Calculated properties

| Crystal | Symmetry | Functional | Absorption cross section per unit volume of a small sphere in water from 400 to 700 nm [μm²/μm³] | Absorption cross section per unit volume of a small sphere in water from 700 to 1350 nm [μm²/μm³] |
|---|---|---|---|---|
| Yb2Cd(BO3)2 | C2/m | r2SCAN meta-GGA | 5.0 | 6.3 |
| Cu4Au2Ga | Cmmm | r2SCAN meta-GGA | 21 | 2.7 |
| SrPdP2 | Cmcm | r2SCAN meta-GGA | 27 | 6.7 |
| La6RhPt5 | C2/m | r2SCAN meta-GGA | 17 | 5.3 |
| La2Ni4AuAs3 | P-4m2 | r2SCAN meta-GGA | 18 | 6.6 |
| BaAu2ZnIn | I-4m2 | r2SCAN meta-GGA | 24 | 5.1 |
| YRh3Ge2 | P63/mmc | r2SCAN meta-GGA | 16 | 6.8 |
| MnAu5 | P4/mmm | r2SCAN meta-GGA | 28 | 2.3 |